First-principles data

formula; symmetry; theory; result
Si2SO3; C2; PBEsol; "αV/3 (300 K) 9.815 ppm/°C; thermodynamic Grüneisen parameter γth at 300 K 0.470; heat capacity at 300 K under constant pressure 98.94 J/(mol K); entropy (298.15 K) 101.58 J/(mol K)"
Zr2PdLi3Al2; P3m1, No. 156; PBEsol+DMFT; γel 12.424 mJ/(mol K²)
CoNi5; P-62m; PBEsol+DMFT; γel 143.70 mJ/(mol K²)
TiAuIn2; P4/mmm, No. 123; PBEsol+DMFT; γel 6.404 mJ/(mol K²)
Sr2FeTcO6; I4/m, No. 87; r2SCAN+U; "energy above the convex hull 0.0 meV per atom; density of states at the Fermi energy 0.30 per eV per atom; Sommerfeld constant without mass enhancement 7.2 mJ/(mol K²); crystal density 5.82 g/cm³"
Hf5Si3; P6_3/mcm, No. 193; r2SCAN, harmonic; "vibrational entropy S_vib at 298 K (r2SCAN) 251.2 J/(mol K); largest vibrational wavenumber at the Brillouin-zone centre (r2SCAN, LO shift omitted) 376 cm-1; wavenumber of the largest imaginary mode at the r²SCAN level (written as negative, 0 if absent) 0 cm-1; r2SCAN wavenumber of the lowest Γ-point optical phonon (negative when imaginary) 79 cm-1; r2SCAN phonon frequency averaged over all modes 194 cm-1; zero-point energy (r2SCAN) 36.1 meV per atom"
Ta7Nb2Rh2; P-1, No. 2; r²SCAN; "energy above the convex hull 80 meV per atom; cohesive energy per atom 7.42 eV/atom; density of states at the Fermi energy 0.75 per eV per atom; Sommerfeld constant without mass enhancement 19.5 mJ/(mol K²); crystal density 14.61 g/cm³; heat of formation with spin-orbit effects included -0.200 eV/atom"
Cd2OSe; Pnma, No. 62; r²SCAN; "energy above the convex hull 115 meV per atom; cohesive energy per atom 2.77 eV/atom; density of states at the Fermi energy 0.006 per eV per atom; Sommerfeld constant without mass enhancement 0.056 mJ/(mol K²); crystal density 6.53 g/cm³"
AgCd2GaSe2S2; Cm, No. 8; r2SCAN+rVV10; "Cv(50 K) 77.6 J/(mol K); Cv(100 K) 132.8 J/(mol K); Cv(200 K) 176.0 J/(mol K); Cv(298 K) 188.0 J/(mol K); Cv(600 K) 196.8 J/(mol K); Cv(1000 K) 198.4 J/(mol K)"
TiCo2Ni; P4/mmm, No. 123; r²SCAN; "energy above the convex hull 20 meV per atom; cohesive energy per atom 4.97 eV/atom; density of states at the Fermi energy 0.53 per eV per atom; Sommerfeld constant without mass enhancement 5.00 mJ/(mol K²); crystal density 8.06 g/cm³"
CrSi; P2_13, No. 198; PBEsol+DMFT; γel 9.096 mJ/(mol K²)
Mg3In4Ga; C2/m, No. 12; r²SCAN; "energy above the convex hull 82 meV per atom; cohesive energy per atom 2.24 eV/atom; density of states at the Fermi energy 0.37 per eV per atom; Sommerfeld constant without mass enhancement 7.04 mJ/(mol K²); crystal density 5.32 g/cm³"